Computed values

| Compound | Symmetry | Functional | Result |
|---|---|---|---|
| cubic perovskite strontium metasilicate | - | PBEsol+D3 | unit-cell volume 48.66 Å³; number of formula units Z 1 |
| ScLuO2BrCl | #25 | rVV10 | unit-cell volume (Z = 1) 124.4 Å³; volume per atom 20.74 Å³ |
| Nb3TaBi2Ge4Sb2 | #107 | GGA-PBE | unit-cell volume 489.7 Å³; number of formula units Z 2 |
| LiCsS | #129 | r²SCAN+rVV10 | unit-cell volume 152.3 Å³; number of formula units Z 2 |
| NbHf2GeO8 | #65 | GGA-PBEsol | unit-cell volume (24 atoms) 278.3 Å³ |
| ScAg4Al | F-43m | HSE | unit-cell volume 451.6 Å³; number of formula units Z 4 |
| CdNi4La | #216 | r²SCAN | unit-cell volume 361.4 Å³; number of atoms in the cell 24; volume per atom 15.06 Å³ |
| Ga2MgSr2As4 | #12 | r²SCAN | unit-cell volume 433.8 Å³; number of atoms in the cell 18; volume per atom 24.10 Å³ |